r2SCAN predicts that Mg3Zn3Mn2Mo7ON14 (P3m1) has a conventional cell volume of 292.8 Å³, a number of atoms in the cell of 30 and a volume per atom of 9.760 Å³.